Simulation summary

Within DFT (r2SCAN), hexagonal Pt$_{4}$Ga$_{3}$Ge$_{4}$ (space group P6$_{3}$/mmc, #194) is found to have a cell volume V (Z = 2) of 388.3 Å³ and a volume per atom of 17.65 Å³.
trigonal CuCdScO$_{3}$ (space group P3m1, #156) was studied in DFT (r2SCAN), where its volume of the conventional unit cell equals 70.75 Å³, its number of formula units Z equals 1 and its volume per atom equals 11.79 Å³.
Within DFT (r2SCAN), Fr2ZnGe (space group Cmcm) is found to have a volume of the unit cell of 653.4 Å³, a number of formula units Z of 4 and a volume per atom of 40.84 Å³.
trigonal SnHf$_{2}$S$_{5}$Te (space group P3m1, #156) was studied in rev-vdW-DF2, where its cell volume V (Z = 1) equals 208.2 Å³.
Within DFT (r2SCAN), tetragonal Ca$_{2}$LaInTe$_{4}$ (space group I4/mmm, #139) is found to have a volume of the unit cell of 551.7 Å³, a number of formula units Z of 2 and a volume per atom of 34.48 Å³.
Within PET-OMAD-S (machine-learned potential), Ga4S4TeSe (space group Imm2) is found to have a volume of the unit cell (20 atoms) of 496.4 Å³.
Within DFT (r2SCAN), orthorhombic Ga$_{3}$RuC$_{4}$ (space group Immm, #71) is found to have a unit cell volume of 187.7 Å³, a number of atoms in the cell of 16 and a volume per atom of 11.73 Å³.
Ag2NiPbO4 (space group P2/m) was studied in CHGNet 0.3.0 (machine-learned potential) (remark: not the ground state), where its unit cell volume (Z = 1) equals 117.6 Å³ and its volume per atom equals 14.70 Å³.
lautite (CuAsS) (space group Pnma) was studied in DFT (LDA), where its cell volume V (12 atoms) equals 222.3 Å³.
Within DFT (r2SCAN), tetragonal La$_{3}$Fe$_{2}$P$_{2}$N$_{3}$ (space group I4/mmm, #139) is found to have a volume of the unit cell (Z = 2) of 307.6 Å³.
Within DFT (r2SCAN), Mn2NTe (space group P4/nmm) is found to have a cell volume V (Z = 4) of 300.0 Å³.
trigonal Hf$_{4}$Al$_{2}$CN (space group P$\bar{3}$m1, #164) was studied in WC, where its cell volume (8 atoms) equals 127.5 Å³.